Computed values

## BiSrO2Br [Cmcm], temperature: 300, mass of: Br, mass: 35.5
Boltzmann equation in r2SCAN, with Br's mass set to 35.5 results
average lattice thermal conductivity at 300 K (BTE, r2SCAN) with the atomic mass of one element changed: 4.01 W m-1 K-1
maximum directional κ_L at 300 K from the r2SCAN phonon Boltzmann transport equation with one element's mass modified: 6.59 W m-1 K-1
r2SCAN BTE phonon thermal conductivity κ_ph in the direction of poorest heat conduction at 300 K, with one element assigned a different mass: 1.14 W m-1 K-1
κ_lat anisotropy ratio (max/min) at 300 K from the r2SCAN phonon BTE with mass substitution on a single element: 5.78
isotopically pure average lattice thermal conductivity at 300 K (r2SCAN, BTE, one element's mass changed): 4.01 W m-1 K-1
average phonon linewidth-to-frequency ratio at 300 K from the r2SCAN Boltzmann transport equation with the mass of one element modified: 2.3 %